Simulation summary

Fe<sub>9</sub>C [#186]
functional: DFT (r2SCAN)
magnetic anisotropy field μ₀H_K calculated self-consistently with r²SCAN: 1.0 T
κ (magnetic hardness, r2SCAN, self-consistent): 0.46
upper bound on (BH)_max from self-consistent r2SCAN: 1136 kJ/m³
magnetization μ_0M (r2SCAN): 2.42 T